{"formula": "CuSbS₃", "sg": "R3̄", "xc": "HSE06 with spin–orbit coupling", "undoped thermopower S at 600 K with relaxation time inversely proportional to the DOS [μV/K]": -678, "undoped thermopower S at 900 K with relaxation time inversely proportional to the DOS [μV/K]": -439}